{"compound": "PdPtSe4 (palladium platinum selenide)", "space_group": "C2/m", "method": "r2SCAN+rVV10", "unit cell volume [Å³]": 244.0, "number of formula units Z": 2}
{"compound": "La4Sn3", "space_group": "I-43d", "method": "r2SCAN", "volume of the unit cell [Å³]": 955.6, "number of formula units Z": 4}
{"compound": "Ca3MgPt2 intermetallic", "space_group": "P21/m", "method": "r2SCAN+rVV10", "unit cell volume [Å³]": 281.0, "number of atoms in the cell": 12}
{"compound": "MgHg2S3 (magnesium mercury sulfide)", "space_group": "Cc", "method": "PBEsol", "unit cell volume [Å³]": 586.4, "number of atoms in the cell": 24}
{"compound": "Cu3FeS4 (copper iron sulfide)", "space_group": "I-42m", "method": "r2SCAN", "volume of the unit cell [Å³]": 281.9, "number of formula units Z": 2}
{"compound": "GaKSSe", "space_group": "R3m", "method": "r2SCAN+D3(BJ)", "conventional cell volume (hexagonal axes, 24 atoms) [Å³]": 537.0, "volume per atom [Å³]": 22.37}
{"compound": "MoP2 (molybdenum phosphide)", "space_group": "Cmc21", "method": "PET-OMAD-S (machine-learned potential)", "cell volume V [Å³]": 172.2, "number of formula units Z": 4, "volume per atom [Å³]": 14.35}
{"compound": "Lu3InC", "space_group": "Pm-3m", "method": "optB88-vdW", "unit-cell volume (5 atoms) [Å³]": 107.5}
{"compound": "CrFeCoPb intermetallic", "space_group": "F-43m", "method": "PBEsol", "unit cell volume [Å³]": 215.1, "number of formula units Z": 4}
{"compound": "ZnAsInS4", "space_group": "Imma", "method": "r2SCAN", "volume of the unit cell [Å³]": 588.6, "number of atoms in the cell": 28}
{"compound": "La4YIn5 intermetallic", "space_group": "P4/mmm", "method": "PBEsol", "unit cell volume (10 atoms) [Å³]": 286.8, "volume per atom [Å³]": 28.68}
{"compound": "ordered GaAs0.25P0.75", "space_group": "P-43m", "method": "GFN1-xTB (tight binding)", "unit cell volume [Å³]": 182.8, "number of atoms in the cell": 8}
{"compound": "AlTlBi2 intermetallic", "space_group": "I-42d", "method": "PET-MAD-S 1.6 (machine-learned potential)", "unit cell volume (Z = 4) [Å³]": 582.9}
{"compound": "SrGaSnH (strontium gallium tin hydride)", "space_group": "P3m1", "method": "PBE", "volume of the conventional unit cell [Å³]": 90.28, "number of atoms in the cell": 4}
{"compound": "WMoO5 (tungsten molybdenum oxide)", "space_group": "I4mm", "method": "PBE", "unit-cell volume [Å³]": 250.4, "number of atoms in the cell": 14, "volume per atom [Å³]": 17.89}
{"compound": "Al3Ga3N4As2", "space_group": "Pmm2", "method": "PET-OMat-S (machine-learned potential)", "volume of the unit cell [Å³]": 174.3, "number of formula units Z": 1}
{"compound": "ordered Pt5Sn0.5Ge0.5", "space_group": "P-1", "method": "PET-OMAD-S (machine-learned potential)", "unit cell volume (12 atoms) [Å³]": 184.6}
{"compound": "Ce3Pd3Bi4", "space_group": "I-43d", "method": "r2SCAN+D3", "cell volume V [Å³]": 1009, "number of formula units Z": 4}
{"compound": "tetragonal TiBaO3", "space_group": "P4mm", "method": "rigid-ion Morse (force field)", "remark": "doubtful", "cell volume (5 atoms) [Å³]": 64.12}
{"compound": "Hf4Al2CF", "space_group": "P-3m1", "method": "PBEsol", "cell volume (Z = 1) [Å³]": 130.6}
{"compound": "NiFe intermetallic", "space_group": "P4/nmm", "method": "CHGNet 0.3.0 (machine-learned potential)", "unit cell volume (Z = 2) [Å³]": 44.22, "volume per atom [Å³]": 11.05}
{"compound": "W3MoSe12", "space_group": "P4/mmm", "method": "PBE", "volume of the unit cell [Å³]": 484.4, "number of atoms in the cell": 16, "volume per atom [Å³]": 30.28}
{"compound": "KLaSn2Te6", "space_group": "P4/mmm", "method": "PET-OMAD-S (machine-learned potential)", "unit cell volume [Å³]": 366.4, "number of atoms in the cell": 10, "volume per atom [Å³]": 36.64}
{"compound": "RbCdF3 (rubidium cadmium fluoride)", "space_group": "Pm-3m", "method": "SevenNet-0 (machine-learned potential)", "cell volume V (5 atoms) [Å³]": 91.60}
{"compound": "W4N3 (tungsten nitride)", "space_group": "I4/mmm", "method": "PET-OMAD-S (machine-learned potential)", "unit cell volume (14 atoms) [Å³]": 152.5}
{"compound": "CsLuTe2 (cesium lutetium telluride)", "space_group": "P63/mmc", "method": "HSE06", "unit cell volume (Z = 2) [Å³]": 307.3, "volume per atom [Å³]": 38.41}
{"compound": "Zr4CN3", "space_group": "R-3m", "method": "r2SCAN", "unit cell volume (hexagonal axes, 24 atoms) [Å³]": 295.9}
{"compound": "Ca5Pt2Ag2 intermetallic", "space_group": "Cmce", "method": "r2SCAN", "volume of the conventional unit cell [Å³]": 931.3, "number of formula units Z": 4}
{"compound": "LiInO2", "space_group": "P4/mmm", "method": "rev-vdW-DF2", "unit cell volume [Å³]": 41.69, "number of atoms in the cell": 4}
{"compound": "Cu3SbTeS3", "space_group": "R3m", "method": "SevenNet-0 (machine-learned potential)", "unit cell volume (hexagonal axes) [Å³]": 526.2, "number of formula units Z": 3}
{"compound": "Cd6S3SeTe2", "space_group": "P3m1", "method": "PET-MAD-S 1.6 (machine-learned potential)", "cell volume [Å³]": 347.5, "number of formula units Z": 1}
{"compound": "Li4NiSeO6", "space_group": "C2", "method": "r2SCAN+U", "unit cell volume [Å³]": 205.2, "number of atoms in the cell": 24, "volume per atom [Å³]": 8.550}